Calculated properties

Formula	Space group	Method	Result
MoPt2W	Cmmm	SevenNet-l3i5 (machine-learned potential)	conventional cell volume (8 atoms) 123.9 Å³; volume per atom 15.49 Å³
Ge4Hf2Ti3	Pnma	r²SCAN	conventional cell volume (Z = 4) 603.7 Å³
Cu2In2STe3	C2	HSE	conventional cell volume (16 atoms) 449.2 Å³
LaO6PbSn2	R32	LDA	conventional cell volume (hexagonal axes) 412.4 Å³; number of atoms in the cell 30
GeNi2	P63/mmc	GGA-PBEsol	conventional cell volume (Z = 2) 68.59 Å³
Ge3Hf2Si	Amm2	r²SCAN	conventional cell volume 208.7 Å³; number of formula units Z 2; volume per atom 17.39 Å³
Al3AsSb2	P3m1	GGA-PBEsol	conventional cell volume (6 atoms) 162.8 Å³
Cl2Cu	P-3m1	PBE+D3(BJ)	conventional cell volume (3 atoms) 58.70 Å³
CSTa2	P63/mmc	r2SCAN+rVV10	conventional cell volume 108.2 Å³; number of formula units Z 2
BaS4Sn3	Pm	r2SCAN+rVV10	conventional cell volume (8 atoms) 211.2 Å³
SrPtSi3	I4mm	r²SCAN	conventional cell volume 184.9 Å³; number of atoms in the cell 10
CaCl6Rh	R-3	PET-MAD-S 1.6 (machine-learned potential)	conventional cell volume (hexagonal axes) 574.6 Å³; number of formula units Z 3
K6O2S	P-31m	PET-OMat-S (machine-learned potential)	conventional cell volume (9 atoms) 285.7 Å³
HfZn2	P6/mmm	rSCAN	conventional cell volume (Z = 1) 49.38 Å³
Ce2MoO6	I-42m	rMS-RPBEl	conventional cell volume 291.1 Å³; number of formula units Z 2
Ge2Ni9Si	P4/mmm	r²SCAN	conventional cell volume 129.7 Å³; number of formula units Z 1